First-principles data

1. monoclinic intermetallic CoIr3 [C2/m, #12]: r2SCAN mean atoms-in-molecules (AIM) basin volume for Co 9.7 Å³, mean atoms-in-molecules (AIM) basin volume for Ir 14.8 Å³
2. La2Al2Ge [Cmcm]: r2SCAN mean atoms-in-molecules (AIM) basin volume for La 25.6 Å³, mean atoms-in-molecules (AIM) basin volume for Al 22.2 Å³, mean atoms-in-molecules (AIM) basin volume for Ge 33.9 Å³
3. Dy2Te5O13 [P-1]: r²SCAN+rVV10 mean atoms-in-molecules (AIM) basin volume for Dy 13.1 Å³, mean atoms-in-molecules (AIM) basin volume for Te 17.7 Å³, mean atoms-in-molecules (AIM) basin volume for O 14.3 Å³
4. monoclinic potassium yttrium copper selenide (K2Y4Cu4Se9) [C2/m, #12]: r2SCAN mean atoms-in-molecules (AIM) basin volume for K 20.7 Å³, mean atoms-in-molecules (AIM) basin volume for Y 15.0 Å³, mean atoms-in-molecules (AIM) basin volume for Cu 14.8 Å³, mean atoms-in-molecules (AIM) basin volume for Se 32.6 Å³
5. SrMg3 [Fm-3m]: r2SCAN mean atoms-in-molecules (AIM) basin volume for Sr 22.6 Å³, mean atoms-in-molecules (AIM) basin volume for Mg 30.2 Å³
6. Y4Co2In5 [P2/m]: r2SCAN mean atoms-in-molecules (AIM) basin volume for Y 16.8 Å³, mean atoms-in-molecules (AIM) basin volume for Co 20.6 Å³, mean atoms-in-molecules (AIM) basin volume for In 30.2 Å³
7. orthorhombic barium mercury tin selenide (BaHgSnSe4) [Ama2, #40]: r²SCAN+rVV10 mean atoms-in-molecules (AIM) basin volume for Ba 27.9 Å³, mean atoms-in-molecules (AIM) basin volume for Hg 26.1 Å³, mean atoms-in-molecules (AIM) basin volume for Sn 20.1 Å³, mean atoms-in-molecules (AIM) basin volume for Se 35.3 Å³
8. monoclinic cesium thallium uranium bromide (CsTl2UBr6) [P21/c, #14]: r²SCAN+U mean atoms-in-molecules (AIM) basin volume for Cs 40.6 Å³, mean atoms-in-molecules (AIM) basin volume for Tl 35.0 Å³, mean atoms-in-molecules (AIM) basin volume for U 22.9 Å³, mean atoms-in-molecules (AIM) basin volume for Br 42.7 Å³
9. triclinic thallium copper technetium chloride (TlCu2TcCl8) [P-1, #2]: r²SCAN+U+rVV10 mean atoms-in-molecules (AIM) basin volume for Tl 31.5 Å³, mean atoms-in-molecules (AIM) basin volume for Cu 13.2 Å³, mean atoms-in-molecules (AIM) basin volume for Tc 12.4 Å³, mean atoms-in-molecules (AIM) basin volume for Cl 27.4 Å³
10. hexagonal intermetallic Ti6CrSn2 [P-62m, #189]: r2SCAN mean atoms-in-molecules (AIM) basin volume for Ti 13.5 Å³, mean atoms-in-molecules (AIM) basin volume for Cr 22.0 Å³, mean atoms-in-molecules (AIM) basin volume for Sn 29.4 Å³
11. monoclinic Ti3O3N2 [Cm, #8]: r2SCAN mean atoms-in-molecules (AIM) basin volume for Ti 7.3 Å³, mean atoms-in-molecules (AIM) basin volume for O 13.7 Å³, mean atoms-in-molecules (AIM) basin volume for N 14.4 Å³
12. monoclinic thallium mercury zirconium iodide (Tl2Hg2ZrI6) [C2/m, #12]: r²SCAN+rVV10 mean atoms-in-molecules (AIM) basin volume for Tl 33.1 Å³, mean atoms-in-molecules (AIM) basin volume for Hg 40.4 Å³, mean atoms-in-molecules (AIM) basin volume for Zr 14.4 Å³, mean atoms-in-molecules (AIM) basin volume for I 45.6 Å³
13. triclinic BaLa2(TeO6)(O2) [P-1, #2]: r2SCAN mean atoms-in-molecules (AIM) basin volume for Ba 26.7 Å³, mean atoms-in-molecules (AIM) basin volume for La 19.8 Å³, mean atoms-in-molecules (AIM) basin volume for Te 8.4 Å³, mean atoms-in-molecules (AIM) basin volume for O 16.8 Å³
14. KTl2Br4 [P2/m]: r²SCAN+rVV10 mean atoms-in-molecules (AIM) basin volume for K 21.9 Å³, mean atoms-in-molecules (AIM) basin volume for Tl 29.3 Å³, mean atoms-in-molecules (AIM) basin volume for Br 41.0 Å³
15. monoclinic VCl2F2 [P2/c, #13]: r²SCAN+U+rVV10 mean atoms-in-molecules (AIM) basin volume for V 7.5 Å³, mean atoms-in-molecules (AIM) basin volume for Cl 29.6 Å³, mean atoms-in-molecules (AIM) basin volume for F 13.8 Å³
16. monoclinic Y6Ge3TeS2 [C2/m, #12]: r²SCAN+rVV10 mean atoms-in-molecules (AIM) basin volume for Y 16.1 Å³, mean atoms-in-molecules (AIM) basin volume for Ge 34.1 Å³, mean atoms-in-molecules (AIM) basin volume for Te 37.8 Å³, mean atoms-in-molecules (AIM) basin volume for S 30.4 Å³